Simulation summary

1. Ba2MgC6O6N6 (R-3, rhombohedral): r2SCAN shifted to the HSE06 gap refractive index at 589 nm (E ⊥ c) 2.00, refractive index n in the crystallographic c direction at λ = 589 nm 1.64
2. HgxMg1−xS (x = 0.125)–HgxMg1−xSe (x = 0.3125) heterointerface, (110) orientation, at the in-plane lattice constant of InP: HSE06+SOC conduction band discontinuity ΔE_c (positive if higher in Hg0.3125Mg0.6875Se) -0.334 eV, valence band discontinuity ΔE_v (positive if higher in Hg0.125Mg0.875S) -0.740 eV, calculated band gap of Hg0.125Mg0.875S 2.97 eV, calculated band gap of Hg0.3125Mg0.6875Se 1.90 eV
3. Pb7SnS6Se2 (P2/m, monoclinic), +1.5% (100) biaxial strain: GGA-PBEsol calculated VBM–CBM gap 0.00 eV
4. Ti2TaNbC4 (P2/m, monoclinic): r²SCAN Re ε_r at 633 nm wavelength 4.5, ε″(633 nm) 7.8